We ran optB88-vdW on CuSbI (R-3m) and found that its ρ_calc is 5.68 g/cm³ and its formation energy ΔEcp relative to the most competing phases is 84 meV/atom.

When BiP (R3m, no. 160) is calculated with r2SCAN+rVV10, the ρ_calc is 7.81 g/cm³, the formation energy ΔEcp relative to the most competing phases is 62 meV/atom and the cohesive energy (E_coh) is 2.99 eV atom⁻¹.

When Tl2O (P-3m1) is calculated with r2SCAN+rVV10, the ρ_calc is 10.27 g/cm³, the average nearest-neighbor distance is 2.530 Å, the lattice parameter a is 3.516 Å, the c is 6.418 Å and the average distance from the Tl site to its 3 nearest neighbors is 2.530 Å. Experiment gives Tl2O (rhombohedral, R-3m) a density of 10.36 g/cm³.

We ran r2SCAN+U on β-Fe2O(PO4) and found that its ρ_calc is 4.11 g/cm³ and its formation energy ΔEcp relative to the most competing phases is 3 meV/atom. As measured, Fe2O(PO4) (α, Pnma) has a density of 4.039 g/cm³ (single crystal).

When GeTi2SiSb2 (P-4m2, no. 115) is calculated with r²SCAN, the ρ_calc is 6.635 g/cm³, the average nearest-neighbor distance is 2.712 Å, the lattice parameter a is 3.661 Å, the c is 8.215 Å and the average distance from the Ti site to its 9 nearest neighbors is 2.805 Å.

We ran r²SCAN on CaZr4As5 (R-3m, no. 166) and found that its ρ_calc is 6.06 g/cm³, its formation energy ΔEcp relative to the most competing phases is 25 meV/atom, its cohesive energy (E_coh) is 5.25 eV atom⁻¹ and its density of states at the Fermi level is 0.40 per eV per atom.

When CeCrGe3 (P6_3/mmc, no. 194) is calculated with r²SCAN, the ρ_calc is 7.09 g/cm³.

When amorphous Si0.21Sb0.17Te0.62 is calculated with r2SCAN+rVV10 (remark: a learned potential made the glass), the volumetric mass density is 4.916 g/cm³, the Young's modulus (Y) is 16.703 GPa, the average atomic coordination is 2.617, the mean bond distance is 2.659 Å and the energy of formation from the elements is 0.015 eV atom⁻¹.

When Sb2Te2S (R-3m, no. 166) is calculated with r2SCAN+D4, the ρ_calc is 5.84 g/cm³ and the formation energy ΔEcp relative to the most competing phases is 3 meV/atom.

We ran r2SCAN+rVV10 on Bi4SeS2 (R-3m, no. 166) and found that its ρ_calc is 7.97 g/cm³, its formation energy ΔEcp relative to the most competing phases is 42 meV/atom, its cohesive energy (E_coh) is 3.00 eV atom⁻¹ and its density of states at the Fermi level is 0.11 per eV per atom.

When Li2Ag8Pb5Mg5S20 (I-4, no. 82) is calculated with r²SCAN, the ρ_calc is 4.57 g/cm³, the formation energy ΔEcp relative to the most competing phases is 100 meV/atom and the cohesive energy (E_coh) is 3.34 eV atom⁻¹.

When KSbB2O6 (Cc, no. 9) is calculated with r²SCAN, the ρ_calc is 3.75 g/cm³, the formation energy ΔEcp relative to the most competing phases is -7 meV/atom and the cohesive energy (E_coh) is 5.50 eV atom⁻¹.

We ran r²SCAN on ErPt (Cmcm, no. 63) and found that its ρ_calc is 14.15 g/cm³, its formation energy ΔEcp relative to the most competing phases is 10 meV/atom and its density of states at the Fermi level is 0.61 per eV per atom.

We ran r²SCAN on Li8PbO6 (R-3, no. 148) and found that its ρ_calc is 4.33 g/cm³, its formation energy ΔEcp relative to the most competing phases is -7 meV/atom and its cohesive energy (E_coh) is 4.01 eV atom⁻¹.

When Li11Ti5O16 (P-1, no. 2) is calculated with r²SCAN, the ρ_calc is 3.36 g/cm³, the formation energy ΔEcp relative to the most competing phases is 21 meV/atom and the cohesive energy (E_coh) is 5.46 eV atom⁻¹.

When Sc2N (Fd-3m, no. 227) is calculated with r²SCAN, the ρ_calc is 3.62 g/cm³, the formation energy ΔEcp relative to the most competing phases is 46 meV/atom, the cohesive energy (E_coh) is 5.70 eV atom⁻¹ and the density of states at the Fermi level is 0.70 per eV per atom.